CsGdZnTe3 (space group Cmcm) by r2SCAN+D4 → Gd spin moment 7.02 μB